First-principles data

Within r²SCAN+U, ZnMnFe<sub>4</sub>O<sub>8</sub> in F-43m (temperature: 600 K) is found to have a cubic forces at classical thermal displacements percent of harmonic of 24, a four phonon percent of heat carrying phonons scattering of 9 and a tunnelling percent of conductivity of 8.